Computed values

| formula | space group | method | remark | result |
|---|---|---|---|---|
| CaTa4O11 | P6322 | HSE06+D3 | - | unit-cell volume (32 atoms) 402.9 Å³ |
| tetragonal In₂SbP | No. 122 | r²SCAN | - | volume of the conventional unit cell 481.3 Å³; number of formula units Z 4; volume per atom 30.08 Å³ |
| triclinic NbAsO₅ (niobyl arsenate) | No. 2 | HSE | - | volume of the conventional unit cell 147.4 Å³; number of formula units Z 2; volume per atom 10.53 Å³ |
| ScAsO3 | P6322 | r²SCAN+rVV10 | - | unit-cell volume (Z = 4) 288.8 Å³; volume per atom 14.44 Å³ |
| KLiTe | P4/nmm | PET-OMat-S (machine-learned potential) | - | unit cell volume 182.6 Å³; number of formula units Z 2 |
| cubic Cu₂NiNb | No. 216 | GGA-PBEsol | - | unit-cell volume 204.0 Å³; number of formula units Z 4; volume per atom 12.75 Å³ |
| tetragonal BiMg₈ | No. 139 | SevenNet-0 (machine-learned potential) | - | conventional cell volume 430.5 Å³; number of atoms in the cell 18 |
| trigonal Al₄ZrC₄ | No. 164 | r²SCAN | - | conventional cell volume (9 atoms) 106.1 Å³ |
| tetragonal GeSb₂Te₄ (GST-124) | No. 119 | CHGNet 0.3.0 (machine-learned potential) | - | unit cell volume (Z = 2) 453.8 Å³ |
| monoclinic AlGaIn₂N₄ | No. 8 | SevenNet-l3i5 (machine-learned potential) | - | conventional cell volume 215.7 Å³; number of formula units Z 2 |
| monoclinic SnInO₂ | No. 12 | MACE-MPA-0 (machine-learned potential) | - | unit cell volume (Z = 2) 130.9 Å³; volume per atom 16.36 Å³ |
| half-Heusler MgPdSb | F-43m | r²SCAN+rVV10 | - | unit cell volume (12 atoms) 246.7 Å³ |
| cubic double perovskite GaSr₂SbO₆ | - | LDA | - | unit cell volume (40 atoms) 472.4 Å³; volume per atom 11.81 Å³ |
| RbAmW2O8 | C2/c | r²SCAN | - | unit cell volume (48 atoms) 668.6 Å³ |
| monoclinic K₃NaAg₂SbBi | No. 6 | GGA-PBEsol | - | unit cell volume 256.7 Å³; number of atoms in the cell 8 |
| cubic perovskite CuLaO₃ | - | GGA-PBEsol | - | cell volume V (Z = 1) 55.77 Å³ |
| SnPtS4 | I41md | PET-MAD-S 1.6 (machine-learned potential) | - | unit-cell volume 504.2 Å³; number of formula units Z 4 |
| monoclinic In₃Au₃Ni₄ | No. 10 | HSE | - | unit cell volume (Z = 1) 167.0 Å³ |
| defect chalcopyrite zinc indium selenide | - | PET-OMAD-S (machine-learned potential) | - | unit-cell volume (14 atoms) 370.3 Å³ |
| orthorhombic Pt₃Ni₂Fe | No. 65 | r²SCAN | - | cell volume V 160.6 Å³; number of formula units Z 2 |
| TiPdZnIn | F-43m | BEEF-vdW | - | unit cell volume 274.0 Å³; number of formula units Z 4 |
| rhombohedral Bi₂PbS₄ | No. 166 | rVV10 | - | cell volume (hexagonal axes) 566.2 Å³; number of formula units Z 3 |
| monoclinic W₂MoTa₃B₆ | No. 5 | GGA-PBEsol | - | unit cell volume 255.4 Å³; number of formula units Z 2 |
| Cs6Cd2O5 | Cm | r²SCAN+rVV10 | - | unit cell volume (26 atoms) 698.4 Å³ |
| BaPdTe | Fdd2 | MACE-MPA-0 (machine-learned potential) | - | volume of the conventional unit cell 732.1 Å³; number of atoms in the cell 24 |
| hexagonal ZnTe (zinc telluride) | No. 181 | HSE | - | unit cell volume (Z = 3) 156.8 Å³ |
| hexagonal W₃NbS₈ | No. 187 | GFN1-xTB (tight binding) | - | unit-cell volume (12 atoms) 203.2 Å³ |
| monoclinic La₂NaSb₃SeI | No. 12 | r²SCAN+rVV10 | - | unit-cell volume 953.3 Å³; number of atoms in the cell 32; volume per atom 29.79 Å³ |
| ZrF4 | Fdd2 | MACE-MPA-0 (machine-learned potential) | doubtful: it relaxed to a cell whose proportions differ from the given one's by over 8% | cell volume V (Z = 8) 689.7 Å³ |
| hexagonal Pd₃Mn₃AsP₂ | No. 189 | GGA-PBE | - | unit cell volume (Z = 1) 134.8 Å³; volume per atom 14.98 Å³ |
| monoclinic FeK₂RbF₆ | No. 14 | PBE+U | - | volume of the conventional unit cell 365.6 Å³; number of formula units Z 2 |
| rhombohedral AuY₈P₃S₄ | No. 166 | r²SCAN | - | conventional cell volume (hexagonal axes, 48 atoms) 1076 Å³ |